DFT results

Zr3Si [I-4, tetragonal] | DFT (r2SCAN) | net magnetic moment: 0.00 μB/formula unit
V3Na2O6 [Cm, monoclinic] | DFT (r2SCAN) | net magnetic moment: 5.00 μB/formula unit
Mg5VO6 [C2/m] | MVS (remark: other calculations of this phase find no net moment) | net magnetic moment: 3.0 μB/formula unit
CoBaTeO6 [C2, monoclinic] | r2SCAN+U | net magnetic moment: 0.00 μB/formula unit
InSm3O [Pm-3m, cubic] | DFT (r2SCAN) (remark: another spin order may be lower) | net magnetic moment: 17.46 μB/formula unit
HfW2O8 (hafnium tungstate) [P-31c, trigonal] | r2SCAN+rVV10 | net magnetic moment: 0.00 μB/formula unit
UO2(SeO3) (uranyl selenite) [P2_1/m, monoclinic] | r2SCAN+D4 | net magnetic moment: 0.00 μB/formula unit
Pd15Te4 [P2_13, cubic] | DFT (r2SCAN) | net magnetic moment: 0.00 μB/formula unit